Computed values

According to DFT (r2SCAN), trigonal Co2Ni2Cu (P-3m1, #164) has a calculated E_g of 0.00 eV.

According to an optimally tuned hybrid with spin-orbit coupling, rock-salt RbF (on the r2SCAN structure) has a calculated E_g of 10.74 eV. When RbF (Fm-3m) is measured, the band gap is 10.4 eV.